Calculated properties

Q: What does r2SCAN+U give for FeCrO(PO4) in C2/c?
A: The conventional cell volume is 353.3 Å³ and the number of atoms in the cell is 32.

Task: estimate the r2SCAN+rVV10 result for tellurium in #221.
Answer: conventional cell volume (1 atom) 31.98 Å³ and volume per atom 31.98 Å³

Q: What does r2SCAN+rVV10 give for C₄H₂Ag₂O₄ in #14?
A: The conventional cell volume (Z = 4) is 514.6 Å³.

Task: estimate the DFT-PBE result for Ni₃As in #221.
Answer: conventional cell volume (Z = 1) 46.48 Å³ and volume per atom 11.62 Å³

Q: What does BLYP give for La₂PN in #123?
A: The conventional cell volume (Z = 1) is 98.76 Å³.

Task: estimate the MACE-MPA-0 (machine-learned potential) result for Sr in Im-3m.
Answer: conventional cell volume 108.3 Å³ and number of atoms in the cell 2

Task: estimate the DFT-r2SCAN result for LuCuZnAs₂ in #156.
Answer: conventional cell volume 94.56 Å³ and number of atoms in the cell 5

Task: estimate the DFT (LDA) result for In₂NSb in #160.
Answer: conventional cell volume (hexagonal axes) 277.4 Å³ and number of atoms in the cell 12

Task: estimate the MACE-MPA-0 (machine-learned potential) result for MgZn5CdS7 in Cm.
Answer: conventional cell volume 598.7 Å³ and number of atoms in the cell 28

Q: What does r2SCAN+rVV10 give for ZrPt₄S₇Se₃ in #156?
A: The conventional cell volume is 301.3 Å³ and the number of formula units Z is 1.

Q: What does SevenNet-0 (machine-learned potential) give for Nb₂S₅ in #139?
A: The conventional cell volume is 482.9 Å³ and the number of atoms in the cell is 14.

Task: estimate the DFT-PBEsol result for Sr₂In₂O₂Te₃ in #12.
Answer: conventional cell volume 454.8 Å³, number of atoms in the cell 18 and volume per atom 25.27 Å³